melilite Sr2CoGe2O7 by r²SCAN+U => mean atoms-in-molecules (AIM) basin volume for Sr 17.5 Å^3, mean atoms-in-molecules (AIM) basin volume for Co 11.3 Å^3, mean atoms-in-molecules (AIM) basin volume for Ge 8.4 Å^3, mean atoms-in-molecules (AIM) basin volume for O 16.5 Å^3
Sc8IrIn3 in P6_3mc by r²SCAN => mean atoms-in-molecules (AIM) basin volume for Sc 13.6 Å^3, mean atoms-in-molecules (AIM) basin volume for Ir 40.2 Å^3, mean atoms-in-molecules (AIM) basin volume for In 40.2 Å^3
Ac5GaTe8 in I-4 by r²SCAN+rVV10 => mean atoms-in-molecules (AIM) basin volume for Ga 24.3 Å^3, mean atoms-in-molecules (AIM) basin volume for Ac 26.5 Å^3, mean atoms-in-molecules (AIM) basin volume for Te 41.7 Å^3
NiIrZnIn in F-43m by r²SCAN => mean atoms-in-molecules (AIM) basin volume for Ni 12.5 Å^3, mean atoms-in-molecules (AIM) basin volume for Ir 20.2 Å^3, mean atoms-in-molecules (AIM) basin volume for Zn 11.3 Å^3, mean atoms-in-molecules (AIM) basin volume for In 14.0 Å^3
SrCu8As4 in I4/m by r²SCAN => mean atoms-in-molecules (AIM) basin volume for Sr 20.0 Å^3, mean atoms-in-molecules (AIM) basin volume for Cu 12.4 Å^3, mean atoms-in-molecules (AIM) basin volume for As 22.2 Å^3
Zn4Ga in R-3m by r²SCAN => mean atoms-in-molecules (AIM) basin volume for Zn 14.7 Å^3, mean atoms-in-molecules (AIM) basin volume for Ga 16.4 Å^3
Ca2CoIrO6 in P2_1/c by r²SCAN+U => mean atoms-in-molecules (AIM) basin volume for Ca 11.2 Å^3, mean atoms-in-molecules (AIM) basin volume for Co 8.6 Å^3, mean atoms-in-molecules (AIM) basin volume for Ir 10.5 Å^3, mean atoms-in-molecules (AIM) basin volume for O 12.2 Å^3
LaTeI in Pmmn by r²SCAN+rVV10 => mean atoms-in-molecules (AIM) basin volume for La 23.7 Å^3, mean atoms-in-molecules (AIM) basin volume for Te 49.9 Å^3, mean atoms-in-molecules (AIM) basin volume for I 53.9 Å^3
BaMgSe2 in Cmcm by r²SCAN+rVV10 => mean atoms-in-molecules (AIM) basin volume for Ba 27.9 Å^3, mean atoms-in-molecules (AIM) basin volume for Mg 6.6 Å^3, mean atoms-in-molecules (AIM) basin volume for Se 41.5 Å^3
Y8PtIn3 in P6_3mc by r²SCAN => mean atoms-in-molecules (AIM) basin volume for Y 19.7 Å^3, mean atoms-in-molecules (AIM) basin volume for Pt 42.8 Å^3, mean atoms-in-molecules (AIM) basin volume for In 45.1 Å^3
Ca2AgAuSb2 in Pm by r²SCAN+rVV10 => mean atoms-in-molecules (AIM) basin volume for Ca 13.9 Å^3, mean atoms-in-molecules (AIM) basin volume for Ag 24.1 Å^3, mean atoms-in-molecules (AIM) basin volume for Au 28.1 Å^3, mean atoms-in-molecules (AIM) basin volume for Sb 36.6 Å^3
Sc5MoRu6 in Immm by r²SCAN => mean atoms-in-molecules (AIM) basin volume for Sc 9.8 Å^3, mean atoms-in-molecules (AIM) basin volume for Mo 14.6 Å^3, mean atoms-in-molecules (AIM) basin volume for Ru 21.3 Å^3